First-principles data

Task: estimate the r²SCAN+rVV10 result for monoclinic Tl2AlCr2Te6 (C2/m).
Answer: N(EF) with SOC 0.28 per eV per atom

Q: What does DFT-r2SCAN give for cubic Pb4Os6O19 (I23)?
A: The N(EF) with SOC is 0.23 per eV per atom.